Computed values

Formula  Space group  System  Functional  Result
ErNiC2  Amm2, no. 38  -  MGGAC  electronic density of states near the Fermi level (within about 0.4 eV) 0.329 states/eV per atom; spin polarization near E_F -15.36 %; largest local magnetic moment (spin contribution) 2.978 μ_B
Zr3Ti3Ge2Si  P31m  Bi substituting for Ge, 1 in 12  HSE03  electronic density of states near the Fermi level (within about 0.4 eV) 0.492 states/eV per atom
Sb2AsTe  C2/m, no. 12  +4.5% shear, axes [010] and [100]  r²SCAN  electronic density of states near the Fermi level (within about 0.4 eV) 0.536 states/eV per atom; elastic strain energy 3.448 meV atom⁻¹; shear component of the stress tensor 0.943 GPa
SrPbGe  Pnma, no. 62  -  GGA-PBEsol  electronic density of states near the Fermi level (within about 0.4 eV) 0.544 states/eV per atom
Pd7InSb2As2  C2/m, no. 12  neutral V_Pd (6-fold site), 48-atom simulation cell  GGA-PBEsol  electronic density of states near the Fermi level (within about 0.4 eV) 0.353 states/eV per atom
Ca2ScAg3  P4/mmm  Cd substituting for Ag (14-fold site), 1 in 12  MS-PBEl  electronic density of states near the Fermi level (within about 0.4 eV) 0.693 states/eV per atom
LaNiSnSi  Cmcm  -  GGA-PBEsol  electronic density of states near the Fermi level (within about 0.4 eV) 0.394 states/eV per atom
Zr8Ni3Au  C222, no. 21  Cu_Ni (site 1 of 3), 1/9 substitution  r²SCAN  electronic density of states near the Fermi level (within about 0.4 eV) 1.106 states/eV per atom
Au3Ag2Zn2  C2/m, no. 12  Cu_Zn, 1/8 substitution  r²SCAN  electronic density of states near the Fermi level (within about 0.4 eV) 0.245 states/eV per atom
PdAuO2  P63/mmc, no. 194  neutral Au_Pd, 32-atom simulation cell  rVV10  electronic density of states near the Fermi level (within about 0.4 eV) 0.583 states/eV per atom
palladium silicide (Pd2Si)  Fm-3m, no. 225  Al_Si, 1/8 substitution  GGA-PBEsol  electronic density of states near the Fermi level (within about 0.4 eV) 0.420 states/eV per atom
Sr2RhAuC  P4/mmm, no. 123  -  GGA-PBEsol  electronic density of states near the Fermi level (within about 0.4 eV) 0.386 states/eV per atom; G_VRH 34.24 GPa; polycrystalline Young's modulus (Hill) 88.37 GPa; elastic stiffness coefficient c11 116.8 GPa; elastic stiffness coefficient c12 24.39 GPa; elastic stiffness coefficient c13 23.45 GPa
Y4AsSe3  Pm-3m, no. 221  La_Y (next to 2 As and 4 Se), 1/16 substitution  GGA-PBEsol  electronic density of states near the Fermi level (within about 0.4 eV) 0.444 states/eV per atom
ScNi2Si  P63/mmc  neutral Ni vacancy, 32-atom cell  GGA-PBEsol  electronic density of states near the Fermi level (within about 0.4 eV) 0.550 states/eV per atom
Ti3SnC  C2/m, no. 12  Ta_Ti (site 2 of 2), 1/18 substitution  GAM  electronic density of states near the Fermi level (within about 0.4 eV) 0.912 states/eV per atom
Pt5Ti2Al7  Cmmm, no. 65  -  BEEF-vdW  electronic density of states near the Fermi level (within about 0.4 eV) 0.470 states/eV per atom
aluminum (Al)  I4/mmm, no. 139  Pb_Al, 1/36 substitution  LDA  electronic density of states near the Fermi level (within about 0.4 eV) 0.421 states/eV per atom
YTiB4  Pmma  2 + 2 superlattice  GGA-PBEsol  electronic density of states near the Fermi level (within about 0.4 eV) 0.261 states/eV per atom; G_VRH 184.9 GPa; polycrystalline Young's modulus (Hill) 427.0 GPa; Hill-averaged Poisson ratio 0.154; polycrystalline P-wave velocity 9.592 km s⁻¹; speed of sound (shear waves, polycrystal) 6.131 km s⁻¹
Ru2CoAl3  P4/nmm  neutral Ru-on-Al antisite (8-fold site), 24-atom cell  GAM  electronic density of states near the Fermi level (within about 0.4 eV) 0.661 states/eV per atom; spin polarization near E_F -3.34 %; largest local magnetic moment (spin contribution) 1.368 μ_B
WFePt2  P4/mmm, no. 123  -  mBEEF  electronic density of states near the Fermi level (within about 0.4 eV) 0.524 states/eV per atom; spin polarization near E_F -25.74 %; largest local magnetic moment (spin contribution) 3.210 μ_B
Ba6Zn3InGe4  C2, no. 5  -  GGA-PBEsol  electronic density of states near the Fermi level (within about 0.4 eV) 0.632 states/eV per atom; ΔE_mix vs. Immm Ba3Zn2Ge2 and Immm Ba3In2Ge2 4.888 meV atom⁻¹
InB6N4Sb3  Imm2, no. 44  -  GGA-PBEsol  electronic density of states near the Fermi level (within about 0.4 eV) 0.193 states/eV per atom
Sc3C2  P-3m1, no. 164  neutral V_Sc (3-fold site), 35-atom simulation cell  HSE  electronic density of states near the Fermi level (within about 0.4 eV) 0.271 states/eV per atom
NiAu2  I4/mmm, no. 139  -  WC  electronic density of states near the Fermi level (within about 0.4 eV) 1.241 states/eV per atom
NbW2  P-3m1, no. 164  -  vdW-DF3-opt2  electronic density of states near the Fermi level (within about 0.4 eV) 0.490 states/eV per atom
pyrochlore yttrium iridate  -  -  HSE  electronic density of states near the Fermi level (within about 0.4 eV) 0.331 states/eV per atom
In8As3Sb5  C222, no. 21  -0.8% [100] uniaxial strain  GGA-PBEsol  electronic density of states near the Fermi level (within about 0.4 eV) 0.423 states/eV per atom; σ_uniaxial (tensile > 0) -0.503 GPa
In3AsS2  Immm  neutral As vacancy, 30-atom cell  r²SCAN+SOC  electronic density of states near the Fermi level (within about 0.4 eV) 0.239 states/eV per atom
Nb4Pd4Si3Ge  Pm, no. 6  -1.2% [010] uniaxial strain  r²SCAN  electronic density of states near the Fermi level (within about 0.4 eV) 0.529 states/eV per atom; elastic strain energy 0.877 meV atom⁻¹; σ_uniaxial (tensile > 0) -1.598 GPa
Zr5Ag  P4/mmm, no. 123  neutral Zr_Ag, 24-atom simulation cell  r²SCAN  electronic density of states near the Fermi level (within about 0.4 eV) 1.194 states/eV per atom
niobium metal (Nb)  -  Ba_Nb, dopant: Ba, 12.5%  optB88-vdW  electronic density of states near the Fermi level (within about 0.4 eV) 1.316 states/eV per atom
Ti2As  P31m, no. 157  -  r²SCAN  electronic density of states near the Fermi level (within about 0.4 eV) 0.941 states/eV per atom